Simulation summary

| Formula | Space group | System | Theory | Result | measured |
|---|---|---|---|---|---|
| tetragonal VHfGe | P4/nmm, no. 129 | - | r2SCAN | density 10.20 g/cm³; cohesive energy 5.66 eV/atom; states at Fermi level 0.359 per eV per atom | - |
| cubic Zn6Ca13 | Im-3, no. 204 | treated as non-magnetic | r2SCAN | density 2.42 g/cm³; cohesive energy 2.01 eV/atom; states at Fermi level 0.76 per eV per atom | - |
| cubic Cr3CaCs4Br12 | Im-3, no. 204 | - | r2SCAN | density 4.32 g/cm³; energy above competing phases 13 meV/atom; cohesive energy 3.22 eV/atom | - |
| Na4(O2)(OH)2 | Cmce | - | r2SCAN+rVV10 | density 2.08 g/cm³; energy above competing phases 55 meV/atom; cohesive energy 3.38 eV/atom | - |
| orthorhombic BeFeRbAs2 | Cmme, no. 67 | - | r2SCAN+rVV10 | density 4.63 g/cm³; cohesive energy 3.58 eV/atom | - |
| monoclinic Ti2CsCl7 | P21/m, no. 11 | - | r2SCAN | density 2.86 g/cm³; energy above competing phases -15 meV/atom; cohesive energy 3.96 eV/atom | - |
| rock-salt PbTe | Fm-3m, no. 225 | - | PBEsol | density 8.341 g/cm³; mean distance to the nearest neighbour 3.218 Å; lattice constant a 6.436 Å; mean distance from the Te site to its 6 nearest neighbours 3.218 Å | density = 8.16 g/cm³ (altaite, 293 K), a = 6.462 Å (298 K) |
| MoBe2C2 | P63/mmc | - | PBE | density 5.65 g/cm³; energy above competing phases -6 meV/atom; cohesive energy 6.10 eV/atom; states at Fermi level 0.01 per eV per atom | - |
| hexagonal FeVB | P-62m, no. 189 | - | PBE | density 6.84 g/cm³; energy above competing phases -9 meV/atom; cohesive energy 6.10 eV/atom; states at Fermi level 0.73 per eV per atom | - |
| rhombohedral ZrCuCsCl6 | R3m, no. 160 | - | r2SCAN+rVV10 | density 3.10 g/cm³; energy above competing phases 56 meV/atom; cohesive energy 3.97 eV/atom | - |
| hexagonal ZnCaSi | P63/mmc, no. 194 | - | PBE | density 3.47 g/cm³; energy above competing phases -53 meV/atom; cohesive energy 2.98 eV/atom; states at Fermi level 0.17 per eV per atom | - |
| monoclinic TiReO5CN | Cm, no. 8 | - | r2SCAN+rVV10 | density 4.35 g/cm³; energy above competing phases 350 meV/atom; cohesive energy 5.98 eV/atom | - |
| orthorhombic Ti2LiN3 | Immm, no. 71 | treated as non-magnetic | r2SCAN | density 3.32 g/cm³; cohesive energy 5.75 eV/atom | - |
| rhombohedral Ag3LaF12 | R3, no. 146 | - | r2SCAN | density 4.59 g/cm³; energy above competing phases 29 meV/atom | - |
| tetragonal Mn2LiF6 | P42nm, no. 102 | - | r2SCAN+U | density 3.60 g/cm³; energy above competing phases 18 meV/atom | - |
| Mg2NiCo2O5 | P-1 | - | r2SCAN+U | density 5.36 g/cm³; energy above competing phases 10 meV/atom | - |
| tetragonal CuRhWTi | P4mm, no. 99 | - | r2SCAN | density 11.52 g/cm³; mean distance to the nearest neighbour 2.606 Å; lattice constant a 3.134 Å; lattice constant c 5.843 Å; mean distance from the Rh site to its 14 nearest neighbours 2.822 Å | - |
| orthorhombic GaCd2Er | Cmcm, no. 63 | - | r2SCAN | density 8.89 g/cm³; states at Fermi level 0.327 per eV per atom | - |
| monoclinic NiMnO5As | C2/c, no. 15 | - | r2SCAN+U | density 4.82 g/cm³; energy above competing phases 19 meV/atom | - |
| trigonal K6HCl3 | P3m1, no. 156 | - | r2SCAN+rVV10 | density 1.55 g/cm³; energy above competing phases 34 meV/atom; cohesive energy 2.58 eV/atom; states at Fermi level 0.16 per eV per atom | - |
| hexagonal BeLaB | P-6m2, no. 187 | - | r2SCAN | density 5.32 g/cm³; energy above competing phases 322 meV/atom; cohesive energy 4.63 eV/atom; states at Fermi level 0.74 per eV per atom | - |
| orthorhombic BaRbI3 | Pnma, no. 62 | - | r2SCAN | density 3.84 g/cm³; energy above competing phases 38 meV/atom; cohesive energy 3.23 eV/atom | - |
| monoclinic CrAgLiF6 | C2/c, no. 15 | - | r2SCAN+U | density 4.37 g/cm³ | - |
| monoclinic Te8Se | C2, no. 5 | - | r2SCAN+rVV10 | density 6.01 g/cm³; energy above competing phases 4 meV/atom; cohesive energy 2.50 eV/atom | - |
| ThMn2AlGe | I4mm | - | r2SCAN | density 7.60 g/cm³; energy above competing phases 52 meV/atom; cohesive energy 4.42 eV/atom; states at Fermi level 0.58 per eV per atom | - |
| cubic NbHf3C4 | Pm-3m, no. 221 | - | PBEsol | density 11.81 g/cm³; mean distance to the nearest neighbour 2.282 Å; lattice constant a 4.565 Å; mean distance from Hf to its 6 nearest neighbours 2.282 Å; mean distance from Nb to its 6 nearest neighbours 2.282 Å | - |
| orthorhombic Rh2BaGe4S6 | Pbca, no. 61 | - | r2SCAN | density 5.27 g/cm³; energy above competing phases 13 meV/atom; cohesive energy 4.43 eV/atom | Rh2BaGe4S6 (orthorhombic): density = 5.36 g/cm³ (calculated from X-ray cell) |
| rhombohedral Tl3SeCl | R3c, no. 161 | - | r2SCAN+rVV10 | density 7.19 g/cm³; cohesive energy 2.79 eV/atom | - |
| monoclinic FeCoK2O4 | Pc, no. 7 | - | r2SCAN+U | density 3.40 g/cm³; energy above competing phases 20 meV/atom | - |
| rhombohedral BePd3Ca2 | R-3m, no. 166 | - | r2SCAN | density 6.42 g/cm³; energy above competing phases 19 meV/atom; cohesive energy 3.99 eV/atom; states at Fermi level 0.28 per eV per atom | - |
| Heusler SnZrRh2 | - | - | PBE | density 9.92 g/cm³; energy above competing phases -47 meV/atom; cohesive energy 5.94 eV/atom; states at Fermi level 0.90 per eV per atom | - |
| tetragonal Pb5TaHfTe | P4/nmm, no. 129 | - | r2SCAN+rVV10 | density 11.40 g/cm³; energy above competing phases 127 meV/atom; cohesive energy 4.21 eV/atom; states at Fermi level 0.51 per eV per atom | - |